Simulation summary

DFT-r2SCAN run on hexagonal Re2Os5C [P-6m2] finished: calculated density = 21.16 g/cm^3, E_coh = 7.92 eV per atom, total DOS at the Fermi energy = 0.509 per eV per atom
PET-OMAD-S (machine-learned potential) run on tetragonal HfZrAlN3 [I4mm] finished: lowest Γ-point phonon frequency excluding acoustic modes (imaginary reported as negative) = 79.60 cm^-1